Calculated properties

crystal & space group & case & theory & remark & result \\
\hline
LaPdScSe3 & P21/m & holes & HSE06+SOC & - & maximum S²σ/τ at 300 K 4.1 ×10¹⁰ W/(m K² s); maximum S²σ/τ at 600 K 9.7 ×10¹⁰ W/(m K² s); maximum S²σ/τ at 900 K 12 ×10¹⁰ W/(m K² s) \\
Pt₆SnSb & P4/mmm & - & DFT-r2SCAN & - & modulus of elasticity in shear 44.4 GPa; E-modulus 125 GPa; transverse contraction ratio 0.40; calculated density 17.8 g/cc; B 213 GPa; A^U 0.01 \\
B₂PSb & R3m & +1.5% uniaxial strain parallel to [0001] & DFT-r2SCAN & without LO-TO splitting & highest phonon wavenumber at q = 0 (without LO–TO splitting) 764 cm⁻¹ \\
Sr₃Mg₃Ga₈ & Immm & - & DFT-r2SCAN & - & bulk modulus B_0 50 GPa \\
TiMn₃C & P4/nmm & - & DFT-r2SCAN & - & V/N 12.5 Å³ per atom \\
ordered Sr₀.₂₅Ca₀.₇₅O & Pm3̄m & fluorine substituting for oxygen (F_O), Wyck. 3d, x/a = 0.5, y/b = 0, z/c = 0 & r2SCAN with HSE06 band edges & - & (+/0) thermodynamic transition level above the valence band edge 5.00 eV; donor ionization energy (+/0) 0.03 eV \\
MnCr₂S₄ & P1̄ & in the MnCr₂Se₄ lattice & PET-OMat-S (machine-learned potential) & doubtful & Γ-point frequency of the computational cell's topmost phonon branch 294.9 cm⁻¹ \\
LiCuIn₂Te₄ & I4̄2m & - & PET-OMat-S (machine-learned potential) & - & C44 20.60 GPa; Hill-averaged Poisson ratio 0.300; longitudinal sound velocity v_l (polycrystalline) 3.168 km/s; polycrystalline transverse sound velocity 1.693 km/s; Debye temperature derived from elastic moduli 176.6 K \\
CaFeC & P4/nmm & - & r2SCAN+rVV10 & - & calculated density 3.74 g/cc; signed distance to the hull of all other phases (positive above) 165 meV/atom; cohesive energy 4.95 eV/atom; Fermi-level density of states 0.37 per eV per atom \\
CoMn₂(PO₄)₃ & P1̄ & - & DFT-HSE06 & - & largest absolute integrated magnetization in any Mn atomic sphere 3.29 Bohr magnetons; largest absolute integrated magnetization in any Co atomic sphere 2.67 Bohr magnetons \\
Ba3CoScO6 & R-3c & - & r2SCAN+U shifted to the HSE06 gap & - & photon energy at which the direct absorption coefficient reaches 1 μm⁻¹ 4.62 eV; calculated E_onset − E_g 0.17 eV; photon energy at which the direct absorption coefficient reaches 10 μm⁻¹ 4.73 eV; α_dir(589 nm) 0.00 per μm; theoretical maximum power conversion efficiency of a 0.5 μm thick solar cell from direct absorption 0.0 % \\
γ-WO₃ & - & at T = 600 K & DFT-r2SCAN & - & κ_lat 3.9 W/m-K; isotopically pure lattice thermal conductivity 3.9 W/m-K; lattice thermal conductivity at a grain size of 100 nm 3.6 W/m-K; phononic thermal diffusivity 1.4 mm²/s; constant-volume heat capacity 2.79 MJ/(m³ K); anharmonic phonon line width in % of frequency (heat-capacity-weighted average) 4.1 \\
GaS & P2/m & - & HSE06+D3 & - & net magnetic moment μ 0.00 μ_B/atom \\
LiLa₂TcO₆ & P2₁/c & - & r2SCAN shifted to the HSE06 gap & - & refractive index along the b axis at 589 nm 0.57; refractive index (589 nm, 55° from c) 0.84; RI at 589 nm (vibration direction 20° from a) 1.67 \\
ScSb₃Te₆ & R3̄m & scandium vacancy (V_Sc), at the chemical potential limit most favorable to the defect & r2SCAN+rVV10 with HSE06 band edges & - & formation energy (E_F = E_g/2) 0.14 eV \\
Ba₂SrSTeSe & Pm & - & DFT-r2SCAN & doubtful & effective mass of electrons 0.41 mₑ \\